Compound; Symmetry; Functional; States at the Fermi level [per eV per atom]
Y₂AgSn; Amm2, no. 38; r2SCAN; 0.50
Ti₃WAl; C2/m, no. 12; r2SCAN; 0.84
La2Y3Pt4; P21/c; r2SCAN; 0.77
NiCo₂MnTe₆; R3, no. 146; r2SCAN; 0.37
ordered Ba₀.₅Ca₂.₅Zn₂; P4/mmm, no. 123; r2SCAN; 0.71
YScRu2; Fm-3m; r2SCAN; 0.64
La₃HfBi₅; P6₃/mcm, no. 193; r²SCAN+rVV10; 0.34
Sc₃ZrCo₄; P4/mmm, no. 123; r2SCAN; 0.37